Computed values

| Crystal | Symmetry | Functional | Result |
|---|---|---|---|
| Ba6Pd5O15 | C2 | r2SCAN | mean Bader basin volume (Ba) 23.4 Å³; mean Bader basin volume (Pd) 12.3 Å³; mean Bader basin volume (O) 13.3 Å³ |
| monoclinic FeTi₂O₁₀P₂ | P2₁/c, No. 14 | r2SCAN+U | mean Bader basin volume (Fe) 9.5 Å³; mean Bader basin volume (Ti) 7.1 Å³; mean Bader basin volume (P) 2.7 Å³; mean Bader basin volume (O) 14.6 Å³ |